Compound	Symmetry	Theory	Result
CoV5O12	P1	r2SCAN+U	band gap pressure coefficient -24.0 meV/GPa; theoretical volume deformation potential of the band gap aV 1.64 eV; theoretical change in the smallest direct energy gap per unit volumetric strain 1.21 eV; logarithmic volume derivative of the magnetic moment -0.07; hydrostatic bulk modulus 68.2 GPa
Na4Ni(P2O7)F2	Imma	r2SCAN+U	band gap pressure coefficient 25.1 meV/GPa; theoretical volume deformation potential of the band gap aV -1.45 eV; theoretical change in the smallest direct energy gap per unit volumetric strain -1.49 eV; logarithmic volume derivative of the magnetic moment 0.00; hydrostatic bulk modulus 57.8 GPa
Ba2TiO3F	P4/nmm	r2SCAN+U	band gap pressure coefficient -16.6 meV/GPa; theoretical volume deformation potential of the band gap aV 1.57 eV; theoretical change in the smallest direct energy gap per unit volumetric strain 1.55 eV; logarithmic volume derivative of the magnetic moment 0.19; hydrostatic bulk modulus 94.1 GPa
Pb2In(PO4)(P2O7)	P21/c	DFT (r2SCAN)	band gap pressure coefficient 19.8 meV/GPa; theoretical volume deformation potential of the band gap aV -1.09 eV; hydrostatic bulk modulus 55.1 GPa